Calculated properties

1. NdSb(100) (Fm-3m)/CaHBr(001) (P4/nmm) interface: r²SCAN+rVV10 shortest nearest-neighbour distance across the interface 3.57 Å, interfacial dipole shift 0.274 eV
2. CoGe(110) (C2/m)/ZrSiO$_{4}$(110) (I4$_{1}$/amd) interface: r²SCAN+rVV10 shortest nearest-neighbour distance across the interface 1.91 Å, interfacial dipole shift 0.21 eV
3. AgCoO$_{2}$(0001) (P6$_{3}$/mmc)/InF$_{3}$(01-12) (R-3c) interface: r²SCAN+rVV10 shortest nearest-neighbour distance across the interface 2.29 Å
4. Fm-3m NdSb(100) on Fm-3m MgO(100): r²SCAN+rVV10 shortest nearest-neighbour distance across the interface 2.48 Å, interfacial dipole shift 0.906 eV
5. C2/c Y2MoO6(100) on P-4m2 Si3Ge(110) [diamond structure (100)]: r²SCAN+rVV10 shortest nearest-neighbour distance across the interface 1.64 Å, interfacial dipole shift -0.49 eV
6. Nb$_{4}$O$_{5}$(100) (P4$_{2}$/nmc)/Ba$_{2}$BiSbO$_{6}$(11-20) (R-3) interface: r²SCAN+rVV10 shortest nearest-neighbour distance across the interface 1.81 Å, interfacial dipole shift 0.97 eV
7. P42/mnm TaO2(110) on P63/mmc Na3Sb(0001): r²SCAN+rVV10 shortest nearest-neighbour distance across the interface 2.25 Å, interfacial dipole shift 1.44 eV
8. BaTiO$_{3}$(100) (P4mm)/ZnGa$_{2}$O$_{4}$(100) (Fd-3m) interface: r²SCAN+rVV10 shortest nearest-neighbour distance across the interface 1.82 Å, interfacial dipole shift 0.118 eV
9. Pnnm CaCl2(010) on Fd-3m Si(111), fit 2: r²SCAN+rVV10 shortest nearest-neighbour distance across the interface 2.18 Å
10. P63/mmc Zr(10-11) on R-3m NaLuS2(0001), fit 2: r²SCAN+rVV10 shortest nearest-neighbour distance across the interface 2.79 Å, interfacial dipole shift 3.03 eV
11. I4/mmm In(101) on R-3 MgTiO3(0001): r²SCAN+rVV10 shortest nearest-neighbour distance across the interface 2.41 Å, interfacial dipole shift 0.720 eV
12. W(111) (Pm-3n)/ZrO$_{2}$(111) (Fm-3m) interface: r²SCAN+rVV10 shortest nearest-neighbour distance across the interface 2.00 Å, interfacial dipole shift 0.07 eV
13. Fm-3m ThP(100) on R-3m CuFeO2(01-12): r²SCAN+rVV10 shortest nearest-neighbour distance across the interface 2.31 Å, interfacial dipole shift -1.82 eV
14. P63/mmc Be(10-11) on C2/m CuNbO3(110): r²SCAN+rVV10 shortest nearest-neighbour distance across the interface 1.56 Å, interfacial dipole shift 0.28 eV
15. Ir(110) (Fm-3m)/AlN(11-20) (P6$_{3}$mc) interface: r²SCAN+rVV10 shortest nearest-neighbour distance across the interface 2.07 Å, interfacial dipole shift 0.808 eV
16. TaN(11-20) (P-62m)/MgF$_{2}$(100) (P4$_{2}$/mnm) interface: r²SCAN+rVV10 shortest nearest-neighbour distance across the interface 2.05 Å
17. Ti(0001) (P6$_{3}$/mmc)/InGaO$_{3}$(0001) (P6$_{3}$/mmc) interface: r²SCAN+rVV10 shortest nearest-neighbour distance across the interface 1.85 Å, interfacial dipole shift 0.438 eV
18. Pnma PtSi(101) on P-62m SrP(10-10): r²SCAN+rVV10 shortest nearest-neighbour distance across the interface 2.40 Å, interfacial dipole shift 2.48 eV
19. Zr$_{5}$Te$_{4}$(110) (I4/m)/CaO(100) (Fm-3m) interface: r²SCAN+rVV10 shortest nearest-neighbour distance across the interface 2.06 Å, interfacial dipole shift 2.04 eV
20. Pr(0001) (P6$_{3}$/mmc)/Si$_{2}$N$_{2}$O(010) (Cmc2$_{1}$) interface: r²SCAN+rVV10 shortest nearest-neighbour distance across the interface 2.41 Å, interfacial dipole shift -0.93 eV
21. NiB(110) (Cmcm)/Sb$_{2}$Se$_{3}$(100) (Pnma) interface: r²SCAN+rVV10 shortest nearest-neighbour distance across the interface 2.17 Å
22. MgAu(110) (Pm-3m)/ZnTe(110) (F-43m) interface: r²SCAN+rVV10 shortest nearest-neighbour distance across the interface 2.53 Å, interfacial dipole shift -0.267 eV
23. Ti(10-10) (P6$_{3}$/mmc)/AlN(11-20) (P6$_{3}$mc) interface, fit 2: r²SCAN+rVV10 shortest nearest-neighbour distance across the interface 1.90 Å, interfacial dipole shift -0.102 eV
24. P63/mmc Mg(10-10) on Pnnm InS(101): r²SCAN+rVV10 shortest nearest-neighbour distance across the interface 2.54 Å, interfacial dipole shift -0.38 eV